First-principles data

- HoAsO4 (holmium orthoarsenate) (I41/amd), As-on-Ho antisite defect, growth conditions giving the lowest defect formation energy: r²SCAN with HSE06 band edges (remark: further charges may be stable) defect formation energy at mid-gap 1.39 eV